Computed values

ordered Hf₀.₅Zr₀.₅O₂ (No. 7), complex formed by substitutional silicon on the hafnium site and substitutional fluorine on the oxygen site, an ordered alloy / HSE06 (remark: some electrons of F_O–Si_Hf(-5) may be the host's own; F_O–Si_Hf(-5) may not be converged) / metastable (-4/-5) transition level above the valence band: 5.42 eV / metastable (-4/-5) transition level below the conduction band: 0.16 eV
m-hafnia, complex formed by an interstitial hydrogen atom and substitutional carbon on the oxygen site / HSE06 / metastable (+1/0) donor level above the valence band: 3.14 eV / metastable (+1/0) donor level below the conduction band: 2.54 eV / metastable (0/-1) acceptor level above the valence band: 2.60 eV / metastable (0/-1) acceptor level below the conduction band: 3.08 eV / metastable (-2/-3) triple acceptor level above the valence band: 3.13 eV / metastable (-2/-3) triple acceptor level below the conduction band: 2.55 eV
HfSiO₄ (hafnium silicate) (No. 141), complex formed by the oxygen vacancy and substitutional nitrogen on the oxygen site / HSE06 / metastable (+4/+3) transition level above the valence band: 0.41 eV / metastable (+4/+3) transition level below the conduction band: 6.83 eV / metastable (+1/0) donor level above the valence band: 4.00 eV / metastable (+1/0) donor level below the conduction band: 3.24 eV / metastable (0/-1) acceptor level above the valence band: 3.52 eV / metastable (0/-1) acceptor level below the conduction band: 3.72 eV
rutile germania (No. 136), complex formed by substitutional nitrogen on the oxygen site and substitutional arsenic on the germanium site / r2SCAN (remark: As_Ge–N_O(+4) has rearranged away from the named sites; As_Ge–N_O(+4) may not be converged) / metastable (+5/+4) transition level above the valence band: -0.93 eV / metastable (+4/+3) transition level above the valence band: -0.41 eV
rutile tin dioxide, tin vacancy / PBE0 (remark: the host may rearrange around v_Sn(-1); v_Sn can rearrange into a lower defect) / metastable (-1/-2) double acceptor level above the valence band: 2.70 eV
cubic yttria, substitutional zinc on the yttrium site / PBE0 / metastable (-1/-2) double acceptor level above the valence band: 5.94 eV
4H-silicon carbide, complex formed by an interstitial nitrogen atom and substitutional chlorine on the carbon site / r2SCAN / metastable (+1/0) donor level above the valence band: 1.15 eV
monoclinic gallium(III) oxide, complex formed by substitutional sulfur on the oxygen site and substitutional indium on the gallium site / r2SCAN (remark: In_Ga–S_O(+4) may not be converged) / metastable (+4/+3) transition level above the valence band: 0.64 eV